First-principles data

At the r²SCAN with HSE06 band edges level, TaZr on amorphous HfO2 (remark: a learned potential made the glass; doubtful) shows a hole Schottky barrier of 4.314 eV.

According to PBEsol+DMFT at 600 K with a fixed double counting, paramagnetic, Co<sub>4</sub>Ni<sub>8</sub>Zn<sub>3</sub>Ga (Pm-3m, #221) (double counting: fixed, kelvin: 600) has a paramagnetic DMFT band gap of 0.0 eV, a max. long-lived local moment m<sub>z</sub> (DMFT, PM phase) of 1.70 Bohr magnetons and a highest DMFT-calculated instantaneous local moment along the quantization axis of 1.87 Bohr magnetons.